formula	space group	method	result	experiment
CuPd$_2$Te$_6$	#162	r2SCAN+rVV10	energy above hull 11 meV/atom; cohesive energy 3.35 eV/atom; states at Fermi level 0.54 per eV per atom; unenhanced Sommerfeld coefficient 11.43 mJ/(mol K²); density 8.00 g/cm³; formation energy with spin-orbit coupling -0.235 eV/atom	-
CsCl-type RhY	-	PBEsol+DMFT	electronic heat capacity coefficient γ 2.686 mJ/(mol K²)	-
WC-type NNb	-	PBEsol	entropy at 298.15 K 28.02 J/(mol K)	NNb (phase not stated): standard entropy = 8.25 cal/(mol K) (298 K)
Al$_4$O$_8$Ti	#12	r²SCAN	isochoric heat capacity (50 K) 10 J/(mol K); isochoric heat capacity (100 K) 52 J/(mol K); isochoric heat capacity (200 K) 148 J/(mol K); isochoric heat capacity (298 K) 212 J/(mol K); isochoric heat capacity (600 K) 287 J/(mol K); isochoric heat capacity (1000 K) 309 J/(mol K)	-